Calculated properties

Nb6PtAg (Pm-3); DFT (r2SCAN); unscreened Drude plasma energy: 3.35 eV; lowest plasmon frequency: 16.38 eV; localized surface plasmon resonance quality factor −ε_1/ε_2 at 633 nm: 0.22; solar absorptance α_s (opaque): 32 %; light transmittance τ_v of a 10 nm layer: 13 %; ⟨ε_2^inter⟩ (800–2500 nm): 71
CsAlVO(PO4)2·H2O (P21/c); r2SCAN+U; ΔE_hull: 0.0 meV per atom; density: 3.26 g/cc